First-principles data

[r2SCAN] Ta2Nb7 in C2/m, no. 12: shortest Nb nearest-neighbour distance = 2.826 Å, longest Nb–X distance (X = first-shell neighbor) = 3.343 Å